* Ge7 Sn1 (I-42m): PET-OMat-S (machine-learned potential) unit-cell volume 407.0 Å³, number of atoms in the cell 16
* Cu1 Li3 (Pm-3m): GGA-PBEsol unit-cell volume 58.91 Å³, number of atoms in the cell 4
* In3 O16 P4 Sc1 (P-4m2): r²SCAN unit-cell volume (Z = 1) 261.1 Å³
* Na1 S1 Sb1 Te1 (Pmm2): GGA-PBE unit-cell volume 327.5 Å³, number of atoms in the cell 12, volume per atom 27.29 Å³
* C1 Hf1 Mo3 N3 (Amm2): GGA-PBEsol unit-cell volume (Z = 2) 165.7 Å³
* Bi1 Ge1 Te3 (R-3): optB86b-vdW unit-cell volume (hexagonal axes, 30 atoms) 1005 Å³
* C2 Mo1 Ti1 (R-3m): PET-OMat-S (machine-learned potential) unit-cell volume (hexagonal axes) 123.0 Å³, number of formula units Z 3
* Ba1 F6 Na1 Rb2 (Fm-3m): mBEEF unit-cell volume 819.3 Å³, number of formula units Z 4
* Ag6 La1 Zn6 (Immm): r²SCAN unit-cell volume 446.2 Å³, number of atoms in the cell 26
* ScRuNiAl (F-43m): LDA unit-cell volume 217.1 Å³, number of atoms in the cell 16, volume per atom 13.57 Å³
* HfIn5Pt4 (C2/m): GGA-PBEsol unit-cell volume 398.4 Å³, number of atoms in the cell 20
* Pt1 Ta1 (Cmcm): PET-MAD-S 1.6 (machine-learned potential) unit-cell volume (Z = 4) 131.8 Å³
* Mo2 Ni1 Ru3 (P3m1): PET-OMat-S (machine-learned potential) unit-cell volume (Z = 1) 84.13 Å³
* In1 Pd1 Sn1 (P3m1): GGA-PBE unit-cell volume (3 atoms) 66.25 Å³
* Br8 K1 Na2 Nb1 (P-1): r²SCAN+rVV10 unit-cell volume (Z = 1) 358.4 Å³
* Ir2 Se3 (Pbcn): MACE-MPA-0 (machine-learned potential) unit-cell volume 382.9 Å³, number of formula units Z 4, volume per atom 19.15 Å³